| formula | symmetry | functional | remark | result |
|---|---|---|---|---|
| MnCoPtNi | No. 47 | DFT (r2SCAN) | another spin order may be lower | net magnetic moment 6.88 μB/formula unit |
| Sr<sub>3</sub>Ti<sub>2</sub>RuO<sub>9</sub> | No. 123 | DFT (PBEsol) | another spin order may be lower | net moment 0.57 μB/formula unit |
| Ga<sub>2</sub>Ge<sub>2</sub>AsTe | No. 166 | r²SCAN+rVV10 | - | magnetic moment per formula unit 0.00 μB |
| BaGaGeH | No. 156 | DFT (PBE) | - | magnetic moment per formula unit 0.00 μB |
| Zr<sub>2</sub>Si<sub>3</sub>S | No. 63 | DFT (r2SCAN) | - | magnetic moment 0.00 μB per formula unit |
| La<sub>2</sub>NiCuZn<sub>4</sub> | No. 38 | DFT (PBE) | - | total spin moment 0.00 μB per formula unit |
| TiAgF<sub>6</sub> | No. 2 | DFT-LDA | other calculations of this phase find no net moment | net moment 1.00 μB/formula unit |
| KMnBr<sub>2</sub>F | No. 123 | r²SCAN+U+rVV10 | - | total magnetic moment per formula unit 0.00 μB |
| CeTiAsO<sub>2</sub> | No. 63 | DFT (r2SCAN) | - | total magnetic moment per formula unit 0.82 μB |
| lutetium orthophosphate (LuPO<sub>4</sub>) | No. 88 | DFT (r2SCAN) | - | net magnetic moment per formula unit 0.00 μB |
| TiVO4 | Pmn21 | TM | - | total spin moment 1.00 μB per formula unit |
| Ti<sub>2</sub>GeSi | No. 11 | DFT (r2SCAN) | - | net magnetic moment 0.00 μB per formula unit |
| B2 CoTi | No. 221 | DFT (PBE) | - | net magnetic moment 0.87 μB/formula unit |
| LaNiB | No. 2 | DFT (r2SCAN) | - | net moment 0.00 μB/formula unit |
| Lu<sub>3</sub>MgN | No. 221 | DFT (r2SCAN) | - | magnetic moment per formula unit 0.00 μB |
| Sc2VAuN | P4/mmm | DFT (r2SCAN) | - | magnetic moment 0.00 μB per formula unit |